DFT results

Ba₃Sr₂Ca₄ (space group C2/m, no. 12) by r2SCAN -> elastic stiffness C46 1.9 GPa
Ba2GeTe2S2 (space group P21/m) by r²SCAN+rVV10 -> elastic stiffness C11 49.9 GPa, elastic stiffness C12 19.8 GPa, elastic stiffness C13 21.9 GPa, elastic stiffness C22 61.0 GPa, elastic stiffness C23 18.3 GPa, elastic stiffness C33 56.1 GPa
C₈H₁₃CdCl₂N₅O₄ (space group P1̄, no. 2) by r²SCAN+rVV10 -> elastic stiffness C11 34.7 GPa, elastic stiffness C12 22.6 GPa, elastic stiffness C13 17.1 GPa, elastic stiffness C22 31.4 GPa, elastic stiffness C23 15.2 GPa, elastic stiffness C33 33.7 GPa
C₁₂H₁₂N₆O₄ (space group P1̄, no. 2) by r²SCAN+rVV10 -> elastic stiffness C11 16.3 GPa, elastic stiffness C12 10.5 GPa, elastic stiffness C13 15.7 GPa, elastic stiffness C22 21.1 GPa, elastic stiffness C23 10.9 GPa, elastic stiffness C33 29.9 GPa
C₁₂H₈FeN₂ (space group P2₁/m, no. 11) by r²SCAN+rVV10 -> elastic stiffness C11 21.6 GPa, elastic stiffness C12 9.9 GPa, elastic stiffness C13 6.5 GPa, elastic stiffness C22 21.9 GPa, elastic stiffness C23 8.1 GPa, elastic stiffness C33 25.9 GPa
Ag₂AsPSe₄ (space group P1, no. 1) by r²SCAN+rVV10 -> elastic stiffness C45 -8.0 GPa, elastic stiffness C46 4.1 GPa, elastic stiffness C56 3.8 GPa
Nd₃Pt₄ (space group R3̄, no. 148) by r2SCAN -> elastic stiffness C15 -4.4 GPa
Zr₅GaGe₃ (space group P6₃/mcm, no. 193) by r2SCAN -> elastic stiffness C11 248 GPa, elastic stiffness C12 84.8 GPa, elastic stiffness C13 65.9 GPa, elastic stiffness C33 227 GPa, elastic stiffness C44 77.3 GPa
GdTa₃O₉ (space group P2₁/m, no. 11) by r2SCAN -> elastic stiffness C44 62.5 GPa, elastic stiffness C55 120 GPa, elastic stiffness C66 78.6 GPa, elastic stiffness C15 -0.6 GPa, elastic stiffness C25 13.7 GPa, elastic stiffness C35 -3.2 GPa
YZn₂ (space group Imma, no. 74) by r2SCAN -> elastic stiffness C11 157 GPa, elastic stiffness C12 33.1 GPa, elastic stiffness C13 48.7 GPa, elastic stiffness C22 124 GPa, elastic stiffness C23 47.9 GPa, elastic stiffness C33 116 GPa
Ni2Ge (space group Pnma) by r2SCAN -> elastic stiffness C11 206 GPa, elastic stiffness C12 150 GPa, elastic stiffness C13 137 GPa, elastic stiffness C22 303 GPa, elastic stiffness C23 164 GPa, elastic stiffness C33 299 GPa
In(NO3)3 (space group Cc) by r2SCAN -> elastic stiffness C11 19.1 GPa, elastic stiffness C12 2.1 GPa, elastic stiffness C13 11.0 GPa, elastic stiffness C22 24.5 GPa, elastic stiffness C23 9.5 GPa, elastic stiffness C33 28.6 GPa